Calculated properties

DFT (r2SCAN) run on Sr8TiRuO12 (R-3, no. 148) finished: density = 5.285 g/cm³, mean distance to the nearest neighbour = 2.216 Å, lattice constant a = 9.771 Å, lattice constant c = 11.88 Å, mean distance from the Ti site to its 6 nearest neighbours = 2.008 Å
DFT (r2SCAN) run on W6TcSi2 (I4/mmm, no. 139) finished: volume = 14.9 Å³/atom
SCAN+rVV10 run on W2N3 (P63/mmc), S substituting for N (3-fold site), 1 in 24 finished: density of states within about 0.4 eV of the Fermi level = 0.316 states/eV per atom
DFT (r2SCAN) run on CdAsP (I212121, no. 24) finished: energy of the cheapest swap of two unlike atoms = 2.50 eV